Q: What does r2SCAN give for LiSrRu2O8 (space group C2/m, No. 12)?
A: The net moment per formula unit is 3.0 μB.

Q: What does HSE06 give for K3Mn2O8 (space group P21/m, No. 11) (remark: the magnetic order is undecided)?
A: The net magnetic moment is 1.00 μB/formula unit.

Task: estimate the r2SCAN result for Ti5Zn4Al (space group P4/mmm, No. 123).
Answer: magnetic moment 4.79 μB per formula unit

Task: estimate the PBE result for CsMn3Te4 (space group P2).
Answer: net moment 4.0 μB per formula unit

Q: What does r²SCAN+rVV10 give for MnPt3Se8 (space group C2/m, No. 12) (remark: another spin order may be lower)?
A: The net magnetic moment per formula unit is 3.15 μB.

Q: What does r2SCAN give for Cs2ThI3Cl3 (space group P1, No. 1)?
A: The total magnetic moment is 0.00 μB per formula unit.

Task: estimate the r2SCAN result for La3Co4B4N3 (space group I4/mmm, No. 139).
Answer: total spin moment per formula unit 0.00 μB

Task: estimate the PBEsol result for Co3Fe (space group C2/m, No. 12).
Answer: magnetic moment 7.21 μB per formula unit

Q: What does r2SCAN give for InGeIrO6 (space group P-31c, No. 163)?
A: The net magnetic moment is 0.00 μB/formula unit.

Task: estimate the r²SCAN+rVV10 result for SrLuCuTe3 (space group Cmcm, No. 63).
Answer: net moment per formula unit 0.00 μB

Q: What does LDA give for FeNi2Ge (space group Fm-3m, No. 225) (remark: other calculations of this phase find no net moment)?
A: The total magnetic moment is 2.83 μB/formula unit.

Q: What does r²SCAN+rVV10 give for GdTaO4 (space group P2/c)?
A: The magnetic moment is 0.00 μB/formula unit.

Q: What does PBEsol give for zinc blende CuF?
A: The total magnetic moment per formula unit is 0.00 μB.

Task: estimate the r2SCAN result for AgCrF7 (space group Pnma, No. 62).
Answer: net magnetic moment 0.00 μB/formula unit

Q: What does WC give for CoTi3 (space group P4/mmm, No. 123)?
A: The magnetic moment is 0.31 μB/formula unit.

Q: What does LDA give for W2VS5Te (space group P3m1, No. 156)?
A: The magnetic moment is 0.00 μB/formula unit.

Q: What does HSE06 give for HfFe5 (space group Cmmm, No. 65) (remark: another spin order may be lower)?
A: The net magnetic moment is 12.71 μB/formula unit.

Task: estimate the r2SCAN result for Mo2Mn3Ni (space group P63/mmc, No. 194).
Answer: total magnetic moment per formula unit 0.00 μB

Task: estimate the r²SCAN+rVV10 result for K3CoCl5 (space group P4/mmm).
Answer: total magnetic moment 0.00 μB per formula unit

Task: estimate the r²SCAN+rVV10 result for Mg2InN (space group P63/mmc, No. 194).
Answer: net moment per formula unit 0.00 μB

Q: What does r²SCAN+rVV10 give for Sr8Mn15AgSb16 (space group Cm)?
A: The magnetic moment is 4.97 μB per formula unit.

Task: estimate the r²SCAN+D4 result for AlBS3 (space group P-31m, No. 162).
Answer: net magnetic moment 0.00 μB/formula unit

Task: estimate the r²SCANh result for Mg16Hf16PN31 (space group Fmm2, No. 42).
Answer: magnetic moment 0.00 μB per formula unit

Task: estimate the r2SCAN result for K2Hf2O5 (space group Pnna).
Answer: magnetic moment 0.00 μB/formula unit